Simulation summary

Within r²SCAN, PtRhFeTa (Pmmm) is found to have a C44 of 153 GPa, a C55 of 200 GPa and a C66 of 151 GPa. Within r2SCAN+rVV10, CdCN3H6Br3 (C2/c) is found to have a C44 of 5.3 GPa, a C55 of 7.0 GPa, a C66 of 4.6 GPa, a C15 of 2.1 GPa, a C25 of -4.8 GPa and a C35 of -5.1 GPa. IrP2O7 (P-1) was studied in r²SCAN, where its C44 equals 76.0 GPa, its C55 equals 68.2 GPa, its C66 equals 34.0 GPa, its C14 equals 7.4 GPa, its C15 equals 17.6 GPa and its C16 equals -22.3 GPa. Mn2ZnBaF8 (P2/m) was studied in r2SCAN+U, where its C44 equals 13.0 GPa, its C55 equals 50.5 GPa, its C66 equals 16.2 GPa, its C15 equals 7.8 GPa, its C25 equals 15.5 GPa and its C35 equals 13.4 GPa. Within r2SCAN+U, CoNiP2O7 (C2) is found to have a C44 of 99.1 GPa, a C55 of 71.2 GPa, a C66 of 26.2 GPa, a C15 of 15.5 GPa, a C25 of 22.2 GPa and a C35 of 15.9 GPa. Within r²SCAN, BaRu2O8 (C2/m) is found to have a C46 of 0.9 GPa. Within r2SCAN+rVV10, Si2As2O7 (P-1) is found to have a C45 of -1.6 GPa, a C46 of -0.2 GPa and a C56 of 0.5 GPa. Within r²SCAN, Hf2ON2 (P1) is found to have a C45 of 7.2 GPa, a C46 of 0.4 GPa and a C56 of -0.2 GPa. Within r²SCAN, ZnGd2BaO5 (Pnma) is found to have a C11 of 233 GPa, a C12 of 74.1 GPa, a C13 of 95.4 GPa, a C22 of 280 GPa, a C23 of 72.6 GPa and a C33 of 206 GPa. Within r²SCAN, Ga2InNi (Cmcm) is found to have a C44 of 48.2 GPa, a C55 of 75.2 GPa and a C66 of 33.6 GPa. C14H20CuN4O12Zn (P-1) was studied in r2SCAN+rVV10, where its C11 equals 25.9 GPa, its C12 equals 20.8 GPa, its C13 equals 21.1 GPa, its C22 equals 68.4 GPa, its C23 equals 11.4 GPa and its C33 equals 45.6 GPa. C6H3O3NI2 (P-1) was studied in r2SCAN+rVV10, where its C45 equals -5.1 GPa, its C46 equals -1.4 GPa and its C56 equals 0.9 GPa. Within r²SCAN, Ga3NiCa4 (Pmm2) is found to have a C11 of 43.6 GPa, a C12 of 33.1 GPa, a C13 of 30.9 GPa, a C22 of 92.0 GPa, a C23 of 22.0 GPa and a C33 of 58.7 GPa. Within r2SCAN+rVV10, C8H4MnO4 (P2/c) is found to have a C46 of 11.4 GPa. Within r²SCAN, Pt2Sr13 (P-1) is found to have a C11 of 26.3 GPa, a C12 of 7.3 GPa, a C13 of 8.0 GPa, a C22 of 24.7 GPa, a C23 of 10.3 GPa and a C33 of 25.7 GPa. Within r²SCAN, Ir5Fe (Cm) is found to have a C11 of 556 GPa, a C12 of 198 GPa, a C13 of 257 GPa, a C22 of 592 GPa, a C23 of 204 GPa and a C33 of 497 GPa.